Simulation summary

GaO3Sc in C2/c, #15 by r2SCAN => band gap's slope at 300 K (by vibrations at a fixed lattice) -0.71 meV/K, band gap's zero point shift (by vibrations at a fixed lattice) -509 meV, band gap's shift at 300 K (by vibrations at a fixed lattice) -617 meV